Calculated properties

compound; space group; case; functional; result
V4GeC2; Cmcm; -; DFT-r2SCAN; "absorption of a small sphere in water (400 to 700 nm) 14 μm²/μm³; absorption of a small sphere in water (700 to 1350 nm) 4.3 μm²/μm³"
Cu3TeS4; Pmn2_1; -; DFT-r2SCAN; "nearest neighbours (Cu–S) 2.24 Å; nearest neighbours (Te–S) 2.53 Å"
YF3; Pm-3m; (100) surface; r2SCAN+rVV10; surface energy 0.70 J/m2
Cs3SbO4; Imm2; -; LAK; formation energy -1.79 eV/atom